Q: What does DFT (r2SCAN) give for CsZnBS₃ (Ama2, no. 40)?
A: The unit cell volume is 589.4 Å³, the number of formula units Z is 4 and the volume per atom is 24.56 Å³.

Q: What does DFT-PBEsol give for ordered In₀.₈Al₀.₂As₀.₂Sb₀.₈ (R3m, no. 160)?
A: The unit cell volume (hexagonal axes, 30 atoms) is 964.9 Å³.

Q: What does r2SCAN+D4 give for GeCl₂F₂ (P2₁/c, no. 14)?
A: The unit cell volume is 485.4 Å³, the number of formula units Z is 4 and the volume per atom is 24.27 Å³.

Q: What does DFT (r2SCAN) give for Nb₂IrB₂ (Immm, no. 71)?
A: The unit cell volume is 120.4 Å³ and the number of formula units Z is 2.

Task: estimate the DFT (r2SCAN) result for Nd4Ni2PbSb3 (Cmm2).
Answer: unit cell volume 540.8 Å³ and number of formula units Z 2

Q: What does hybrid DFT (HSE06) give for Ga₃AlN₄ (Pmn2₁, no. 31)?
A: The unit cell volume is 177.9 Å³ and the number of formula units Z is 2.

Q: What does PET-OMAD-S (machine-learned potential) give for SbAlPAs (R3m, no. 160)?
A: The unit cell volume (hexagonal axes, Z = 3) is 319.0 Å³.

Task: estimate the BEEF-vdW result for Ga₃BN₄ (P4̄3m, no. 215).
Answer: unit cell volume 81.12 Å³ and number of atoms in the cell 8

Q: What does hybrid DFT (HSE06) give for Cs₂CoSeSF (Cm, no. 8)?
A: The unit cell volume is 279.1 Å³, the number of formula units Z is 2 and the volume per atom is 23.26 Å³.

Task: estimate the DFT (r2SCAN) result for RuPt₂NiAl₄ (Pmmm, no. 47).
Answer: unit cell volume 107.1 Å³ and number of atoms in the cell 8

Q: What does OFR2 give for BaSrPtGa (R3m, no. 160)?
A: The unit cell volume (hexagonal axes) is 420.7 Å³ and the number of atoms in the cell is 12.

Task: estimate the DFT (r2SCAN) result for BaSrPtO₄ (I4mm, no. 107).
Answer: unit cell volume (Z = 2) 207.1 Å³

Q: What does PET-OMAD-S (machine-learned potential) give for AgCu2 (P-3m1)?
A: The unit cell volume is 39.92 Å³, the number of formula units Z is 1 and the volume per atom is 13.31 Å³.

Task: estimate the r2SCAN+rVV10 result for Cs₃ThPu₂Te₆ (C2/m, no. 12).
Answer: unit cell volume (24 atoms) 992.4 Å³ and volume per atom 41.35 Å³

Q: What does DFT (LDA) give for ilmenite-type TiSnO3 (R-3)?
A: The unit cell volume (hexagonal axes, 30 atoms) is 435.3 Å³.

Q: What does r2SCAN+rVV10 give for LaZn₂AlSi (Imm2, no. 44)?
A: The unit cell volume is 188.6 Å³, the number of atoms in the cell is 10 and the volume per atom is 18.86 Å³.

Q: What does MACE-MPA-0 (machine-learned potential) give for TiGeO₄ (Cmmm, no. 65)?
A: The unit cell volume (Z = 2) is 122.5 Å³ and the volume per atom is 10.21 Å³.

Q: What does DFT (r2SCAN) give for ordered GeS₀.₂₅Se₀.₇₅ (Cmmm, no. 65)?
A: The unit cell volume is 344.2 Å³ and the number of atoms in the cell is 16.

Task: estimate the DFT-PBEsol result for post-aragonite BaCO₃.
Answer: unit cell volume (10 atoms) 129.2 Å³ and volume per atom 12.92 Å³

Task: estimate the MACE-MPA-0 (machine-learned potential) result for Zr6PtAg (Pm-3).
Answer: unit cell volume (Z = 1) 165.4 Å³ and volume per atom 20.68 Å³

Q: What does DFT-PBE give for LiBaSrAlO4 (Cmc21)?
A: The unit cell volume is 474.2 Å³ and the number of atoms in the cell is 32.

Task: estimate the DFT (r2SCAN) result for Sr2Gd2O5 (C2/m).
Answer: unit cell volume 312.1 Å³ and number of atoms in the cell 18

Task: estimate the r2SCAN+rVV10 result for TlF₂ (P2₁/c, no. 14).
Answer: unit cell volume (12 atoms) 203.0 Å³

Q: What does DFT (LDA) give for wurtzite SiGe (P63mc)?
A: The unit cell volume is 83.28 Å³ and the number of atoms in the cell is 4.